In₈BiAs₇ in F-43m, No. 216 was studied in r2SCAN, where its cell volume (Z = 4) equals 1898 Å³. KZn₁₁ in I4₁/amd, No. 141 was studied in r2SCAN, where its cell volume (48 atoms) equals 771.4 Å³. SrZrZn₄Si₄ in P4mm, No. 99 was studied in SevenNet-l3i5 (machine-learned potential) (remark: doubtful: it relaxed to a cell whose proportions differ from the given one's by over 8%), where its cell volume equals 182.1 Å³ and its number of formula units Z equals 1. Within r2SCAN+rVV10, KNpCl₆ in P-31c, No. 163 is found to have a cell volume (Z = 2) of 492.2 Å³ and a volume per atom of 30.76 Å³.